{"formula": "orthorhombic ordered GeSe0.5S0.5", "sg": "No. 26", "xc": "r2SCAN with spin–orbit coupling", "remark": "The undoped crystal's own electrons and holes change the coefficient by 10 μV/K or more up to 10¹⁸ per cm³ at 900 K, and the second set's often at heavier doping and lower temperature too. Those values hang on the gap, and on giving electrons and holes the same relaxation time. r2SCAN usually makes a gap too narrow. HSE06 gives these bands a gap of 1.51 eV", "undoped thermopower at 600 K with ∇T along b [μV/K]": -504, "undoped thermopower at 900 K with ∇T along b [μV/K]": -406, "undoped c-axis Seebeck coefficient at 600 K [μV/K]": -747, "undoped c-axis Seebeck coefficient at 900 K [μV/K]": -509}
{"formula": "triclinic Pd2BiO4", "sg": "No. 2", "xc": "HSE06 with spin–orbit coupling", "300 K undoped thermopower along the axis of third-highest σ [μV/K]": -524, "600 K undoped thermopower along the axis of third-highest σ [μV/K]": -346, "900 K undoped thermopower along the axis of third-highest σ [μV/K]": -268}
{"formula": "cubic ReTeS", "sg": "No. 216", "xc": "HSE06 with spin–orbit coupling", "intrinsic thermopower at 300 K [μV/K]": 128, "intrinsic thermopower at 600 K [μV/K]": 198, "intrinsic thermopower at 900 K [μV/K]": 221}
{"formula": "tetragonal HfBa2Se2S2", "sg": "No. 139", "xc": "r2SCAN with spin–orbit coupling", "remark": "The undoped crystal's own electrons and holes change the coefficient by 10 μV/K or more up to 10¹⁹ per cm³ at 900 K, and the second set's often at heavier doping and lower temperature too. Those values hang on the gap, and on giving electrons and holes the same relaxation time. r2SCAN usually makes a gap too narrow. HSE06 gives these bands a gap of 1.27 eV", "intrinsic thermopower at 600 K [μV/K]": -443, "intrinsic thermopower at 900 K [μV/K]": -350}
{"formula": "tetragonal ordered Ga0.5Al0.5Sb", "sg": "No. 122", "xc": "HSE06 with spin–orbit coupling", "intrinsic thermopower at 600 K [μV/K]": -324, "intrinsic thermopower at 900 K [μV/K]": -231}
{"formula": "monoclinic PdNi3TiZr2As4", "sg": "No. 6", "xc": "HSE06 with spin–orbit coupling", "intrinsic thermopower at 300 K [μV/K]": 1, "intrinsic thermopower at 600 K [μV/K]": -6, "intrinsic thermopower at 900 K [μV/K]": -13}
{"formula": "tetragonal BeHg3Se4", "sg": "No. 121", "xc": "r2SCAN with spin–orbit coupling", "remark": "The undoped crystal's own electrons and holes change the coefficient by 10 μV/K or more up to 10¹⁹ per cm³ at 600 K and up to 10¹⁹ at 900 K, and the second set's often at heavier doping and lower temperature too. Those values, of which some even have their sign reversed, hang on the gap, and on giving electrons and holes the same relaxation time. r2SCAN usually makes a gap too narrow. HSE06 gives these bands a gap of 0.71 eV", "Seebeck tensor component Saa at 300 K without doping [μV/K]": -358, "Seebeck tensor component Saa at 600 K without doping [μV/K]": -189, "Seebeck tensor component Saa at 900 K without doping [μV/K]": -136, "undoped c-axis Seebeck coefficient at 300 K [μV/K]": -345, "undoped c-axis Seebeck coefficient at 600 K [μV/K]": -171, "undoped c-axis Seebeck coefficient at 900 K [μV/K]": -117}
{"formula": "trigonal Cu2Mg2Sr3Sb4", "sg": "No. 164", "xc": "HSE06 with spin–orbit coupling", "Seebeck tensor component Saa at 300 K without doping [μV/K]": 356, "Seebeck tensor component Saa at 600 K without doping [μV/K]": 162, "Seebeck tensor component Saa at 900 K without doping [μV/K]": 100}
{"formula": "monoclinic AuTeI", "sg": "No. 14", "xc": "r2SCAN with spin–orbit coupling", "remark": "The undoped crystal's own electrons and holes change the coefficient by 10 μV/K or more up to 10¹⁸ per cm³ at 600 K and up to 10¹⁹ at 900 K, and the second set's often at heavier doping and lower temperature too. Those values hang on the gap, and on giving electrons and holes the same relaxation time. r2SCAN usually makes a gap too narrow. HSE06 gives these bands a gap of 1.15 eV", "intrinsic thermopower at 600 K [μV/K]": -167, "intrinsic thermopower at 900 K [μV/K]": -110}
{"formula": "monoclinic Ag2BaGeSeS3", "sg": "No. 8", "xc": "r2SCAN with spin–orbit coupling", "remark": "The undoped crystal's own electrons and holes change the coefficient by 10 μV/K or more up to 10¹⁸ per cm³ at 900 K, and the second set's often at heavier doping and lower temperature too. Those values hang on the gap, and on giving electrons and holes the same relaxation time. r2SCAN usually makes a gap too narrow. HSE06 gives these bands a gap of 1.44 eV", "intrinsic thermopower at 600 K [μV/K]": -320, "intrinsic thermopower at 900 K [μV/K]": -228}
{"formula": "rhombohedral Sb4S3", "sg": "No. 166", "xc": "r2SCAN with spin–orbit coupling", "remark": "The undoped crystal's own electrons and holes change the coefficient by 10 μV/K or more up to 10²⁰ per cm³ at 300 K, up to 10²¹ at 600 K and up to 10²¹ at 900 K, and the second set's often at heavier doping and lower temperature too. Those values, of which some even have their sign reversed, hang on the overlap, and on giving electrons and holes the same relaxation time. r2SCAN can close a real gap. HSE06 gives these bands no gap", "Seebeck tensor component Saa at 300 K without doping [μV/K]": 33, "Seebeck tensor component Saa at 600 K without doping [μV/K]": 45, "Seebeck tensor component Saa at 900 K without doping [μV/K]": 36}
{"formula": "AgBi2S3Cl", "sg": "P21/m", "xc": "HSE06 with spin–orbit coupling", "intrinsic thermopower at 900 K [μV/K]": 86}